Compound & Space group & System & Functional & Result \\
\hline
TcBe$_{8}$Al$_{3}$ & #156 & - & r2SCAN & absorption of a small sphere in water (400 to 700 nm) 10 μm²/μm³; absorption of a small sphere in water (700 to 1350 nm) 3.7 μm²/μm³ \\
Ti$_{2}$Pd$_{3}$(100) slab & #63 & film 21.1 angstroms in thickness & r2SCAN & mean distance to the nearest neighbour 2.626 Å; distance between the film's outermost nuclei 19.96 Å; shortest distance between two atoms 2.603 Å \\
Rb2PdCl4 & P4/mmm & - & r2SCAN+rVV10 & hole mass (in the ab plane) 31 m_e; hole mass (along c) 2.3 m_e \\
MgAl$_{1.5}$V$_{0.5}$O$_{4}$ & #141 & randomly substituted solid solution & HSE06 & calculated band gap 3.2 eV \\